{"formula": "CuRh₂Y₃", "sg": "P3̄m1, no. 164", "xc": "r²SCAN", "unit cell volume (Z = 2) [Å³]": 242.8}
{"formula": "WSSe", "sg": "P6̄m2, no. 187", "xc": "GFN1-xTB (tight binding)", "remark": "doubtful: it relaxed to a cell whose proportions differ from the given one's by over 8%", "unit cell volume (6 atoms) [Å³]": 107.1}
{"formula": "L11 NiCu", "sg": "R-3m", "xc": "LDA", "volume of the unit cell (hexagonal axes, 6 atoms) [Å³]": 62.50}
{"formula": "Ga₃AlV₈", "sg": "Immm, no. 71", "xc": "PBEsol", "unit cell volume [Å³]": 325.3, "number of formula units Z": 2, "volume per atom [Å³]": 13.56}
{"formula": "Ag₃Ti₂CO₂", "sg": "R3̄m, no. 166", "xc": "PBEsol", "volume of the unit cell (hexagonal axes, Z = 3) [Å³]": 306.2}
{"formula": "Ba3Sc4O9", "sg": "R-3", "xc": "r²SCAN", "volume of the conventional unit cell (hexagonal axes, Z = 3) [Å³]": 691.2}
{"formula": "Co₃Cr", "sg": "P6̄m2, no. 187", "xc": "r²SCAN", "conventional cell volume [Å³]": 43.16, "number of formula units Z": 1}
{"formula": "orthorhombic SnS", "sg": "Pnma, no. 62", "xc": "optB88-vdW", "cell volume V [Å³]": 201.2, "number of formula units Z": 4}